Calculated properties

compound	symmetry	method	result
BaSrBiAt	R3m	HSE06	cell volume V (hexagonal axes, 12 atoms) 549.9 Å³
orthorhombic ordered CdSe0.75Te0.25	Pmm2, orthorhombic	Stillinger-Weber (force field)	cell volume V (8 atoms) 233.3 Å³
WGe2	P6222	LDA	cell volume V 131.7 Å³; number of formula units Z 3; volume per atom 14.63 Å³
tetragonal PtLa2	I4/mcm, tetragonal	HSE06	cell volume V (12 atoms) 356.5 Å³